{"compound": "ZnCu2SiTeSe3", "space_group": "Cm", "method": "r2SCAN with spin–orbit coupling", "remark": "The undoped crystal's own electrons and holes change the coefficient by 10 μV/K or more up to 10¹⁸ per cm³ at 600 K and up to 10¹⁹ at 900 K, and the second set's often at heavier doping and lower temperature too. Those values, of which some even have their sign reversed, hang on the gap, and on giving electrons and holes the same relaxation time. r2SCAN usually makes a gap too narrow. HSE06 gives these bands a gap of 1.27 eV", "S (undoped, 600 K) [uV/K]": -341, "S (undoped, 900 K) [uV/K]": -243}
{"compound": "Sr6GaN5", "space_group": "P63/mcm", "method": "HSE06 with spin–orbit coupling", "S (undoped, 900 K) [uV/K]": -636}